First-principles data

1. AlFe$_{3}$Mn$_{4}$ (Immm, No. 71): r²SCAN (remark: the crystal is unstable) exothermicity of the reaction with Mg(s) 0.14 eV per Mg atom
2. InEu$_{3}$O (Pm$\bar{3}$m, No. 221): r²SCAN exothermicity of the reaction with Mg(s) 0.07 eV per Mg atom, mass of Mg taken up in step 1 relative to initial sample mass 24.9 %